protactinium uranium tungsten boride (PaUW₂B₆) (P-6m2); PBE; magnetic moment per formula unit: 0.00 μB
Fe-Pd-Ni compound Fe₄Pd₄Ni₅ (I4/m); PBEsol (remark: another spin order may be lower); net magnetic moment: 16.38 μB/formula unit
copper magnesium gallium selenide (CuMg₂GaSe₄) (I-4); r²SCAN; magnetic moment: 0.00 μB per formula unit
La2MnAlO6 (R-3); PBEsol+U (remark: another spin order may be lower); M_tot: 4.0 μB per formula unit
As₂O₆PuRb₂ (C2/m); r²SCAN; magnetic moment: 4.00 μB per formula unit
titanium tantalum boride (Ti₃Ta₂B₆) (Cmmm); r²SCAN; net moment: 0.00 μB/formula unit
manganese iron niobium oxide (Mn₂FeNbO₆) (R3); r2SCAN+rVV10 (remark: not the ground state); total magnetic moment: 11.05 μB/formula unit
Al-Co compound AlCo (P4/nmm); RPBE (remark: another spin order may be lower); total magnetic moment per formula unit: 1.09 μB